Simulation summary

At the PBEsol level, Hg2ZnTe3 [I-4m2] shows a lowest Γ-point phonon frequency excluding acoustic modes (imaginary reported as negative) of 21.65 cm-1, a linear CTE α_avg (300 K) of 6.933 ×10⁻⁶ K⁻¹, a mean Gruneisen parameter ⟨γ⟩ (300 K) of 0.732, a Cp(300 K) of 146.88 J/(mol K) and a standard entropy at 298.15 K of 294.96 J/(mol K).